Simulation summary

Task: estimate the r²SCAN result for beryllium on the silicon site adjacent to germanium on the silicon site in 4H-SiC.
Answer: pair binding energy (positive = bound) for (Be_{Si}–Ge_{Si})^{0} from Be_{Si}^{0} + Ge_{Si}^{0} 0.02 eV, pair binding energy (positive = bound) for (Be_{Si}–Ge_{Si})^{-1} from Be_{Si}^{-1} + Ge_{Si}^{0} 0.00 eV and pair binding energy (positive = bound) for (Be_{Si}–Ge_{Si})^{-2} from Be_{Si}^{-2} + Ge_{Si}^{0} -0.02 eV

Task: estimate the PBE0 result for Mg on Ga's site next to Zn on Ga's site in β-Ga2O3 in C2/m.
Answer: pair binding energy (positive = bound) for (Mg_{Ga}–Zn_{Ga})^{0} from Mg_{Ga}^{0} + Zn_{Ga}^{0} 0.38 eV, pair binding energy (positive = bound) for (Mg_{Ga}–Zn_{Ga})^{-1} from Mg_{Ga}^{-1} + Zn_{Ga}^{0} 0.19 eV and pair binding energy (positive = bound) for (Mg_{Ga}–Zn_{Ga})^{-2} from Mg_{Ga}^{-1} + Zn_{Ga}^{-1} -0.43 eV

Task: estimate the PBE0 result for zirconium on the hafnium site adjacent to an interstitial lithium atom in baddeleyite-type HfO2 (remark: some electrons of Zr_Hf–Li_i(-1) may be the host's own; some electrons of Li_i(-1) may be the host's own).
Answer: pair binding energy (positive = bound) for (Zr_{Hf}–Li_{i})^{-1} from Zr_{Hf}^{0} + Li_{i}^{-1} 0.33 eV

Task: estimate the HSE result for a platinum-vacancy complex in diamond cubic Si in Fd-3m, no. 227 (remark: the host may rearrange around v_Si(-2)).
Answer: pair binding energy (positive = bound) for n-type limit, EF = Ec 3.97 eV

Q: What does HSE give for fluorine on the oxygen site adjacent to silicon on the indium site in bixbyite In2O3 in Ia-3, no. 206?
A: The pair binding energy (positive = bound) for Fermi level at the host's own trapped hole's level is 0.20 eV, the pair binding energy (positive = bound) for EF = Ev + Eg/2 is 0.20 eV, the pair binding energy (positive = bound) for n-type limit, EF = Ec is 0.20 eV and the pair binding energy (positive = bound) for neutral defects is 0.20 eV.

Q: What does r²SCAN give for calcium on the zirconium site adjacent to germanium on the zirconium site in monoclinic ZrO2 in P21/c, no. 14?
A: The pair binding energy (positive = bound) for (Ca_{Zr}–Ge_{Zr})^{-2} from Ca_{Zr}^{-2} + Ge_{Zr}^{0} is 0.41 eV and the pair binding energy (positive = bound) for (Ca_{Zr}–Ge_{Zr})^{-4} from Ca_{Zr}^{-2} + Ge_{Zr}^{-2} is -0.43 eV.